Computed values

La2Pd4GaSn (space group P-3m1); r2SCAN meta-GGA; unit cell volume: 171.3 Å³; number of formula units Z: 1